DFT results

When rhombohedral MoTa6 (R-3m) is calculated with r²SCAN, the interband imaginary permittivity ε″ at 0.5 eV is 107, the interband imaginary permittivity ε″ at 0.75 eV is 34, the interband imaginary permittivity ε″ at 1 eV is 15, the interband imaginary permittivity ε″ at 1.25 eV is 10, the interband imaginary permittivity ε″ at 1.5 eV is 9.6 and the interband imaginary permittivity ε″ at 2 eV is 13.
We ran r²SCAN on orthorhombic CuTi6Zn5 (Cmmm) and found that its Ti 3d PDOS at EF (states/eV/Ti atom) is 0.49, its Cu 3d PDOS at EF (states/eV/Cu atom) is 0.066 and its Zn 3d PDOS at EF (states/eV/Zn atom) is 0.006.
When tetragonal Au4MgSi3Y2 (P-4m2) is calculated with r²SCAN, the reflection dip wavelength λ_dip is 620 nm and the R at the reflectance dip is 46 %.
When a defect pair of a calcium-on-aluminum substitution and a vacancy on the aluminum sublattice in alpha-Al2O3 (R-3c) is calculated with HSE (remark: Ca_Al–v_Al(-1) can rearrange into a lower defect; Ca_Al–v_Al can rearrange into a lower defect; v_Al can rearrange into a lower defect), the complex binding energy (Ca_Al′ + V_Al^{×} ⇌ (Ca_Al-V_Al)′, > 0 is attractive) is 1.00 eV.
We ran r²SCAN on monoclinic Rh4Y2Zr3 (P2_1/c) and found that its formation energy is -0.79 eV per atom.
When rhombohedral ReV4 (R-3m) is calculated with r²SCAN, the formation energy is -0.26 eV per atom.
We ran r2SCAN+rVV10 with HSE06 band edges on tetragonal BaTiO3(100) covered by cubic PbS(110) and found that its valence band step from BaTiO3 to PbS is 2.46 eV and its conduction band step from BaTiO3 to PbS is -0.380 eV.
When scheelite GeHfO4 is calculated with r²SCAN, the combined compliance S11 + S12 (0 K) is 2.02 1/TPa, the 0 K compliance matrix element S13 is -0.86 1/TPa and the 0 K compliance matrix element S33 is 3.75 1/TPa.
We ran r2SCAN+rVV10 on orthorhombic FrGdTe3Zn (Cmcm) and found that its effective mass of electrons is 1.60 m_e.
When Ca2Pd3AuGa4 (P-4m2) is calculated with r²SCAN, the shear elastic modulus is 13.9 GPa, the Young's modulus is 39.8 GPa, the Poisson's ratio is 0.43, the crystal density is 7.56 g cm⁻³, the bulk modulus of elasticity is 84.6 GPa and the universal anisotropy factor AU is 3.8.
When monoclinic Be3(AsO4)2·2H2O (C2/c) is calculated with r²SCAN, the Froehlich coupling parameter of the electron polaron is 2.27, the conduction-band polaron binding energy is 183 meV, the electron polaron effective mass is 0.86 m_e, the Fröhlich α (holes) is 5.59 and the average longitudinal optical (LO) phonon energy is 78 meV.
When tetragonal Al5CrY (P4/mmm) is calculated with r²SCAN, the volume scaling exponent of the magnetic moment is 0.95 and the bulk modulus of elasticity is 81.2 GPa.
When monoclinic AgBr6Ta (C2/m) is calculated with r2SCAN+rVV10, the effective mass of electrons is 1.20 m_e.
We ran r²SCAN on a neutral In vacancy in SrIn2 (P63/mmc) (In-rich) and found that its E_f (unrelaxed) is 2.05 eV.
We ran revTPSS on a cobalt-on-silicon substitution (site 3 of 4) in tetragonal GeSi7 (P-4m2) (site fraction 1/28) (remark: doubtful: it includes the strain energy of another functional's geometry) and found that its ΔE_sub is 1.82 eV.
When monoclinic NiS4V2 (C2/m) (lattice parameters set to NiAl2S4 values) is calculated with MGGAC (remark: doubtful: the cells may be in different spin or electronic states, so their differences needn't come from the stated change), the net magnetization is 0.57 μB/atom.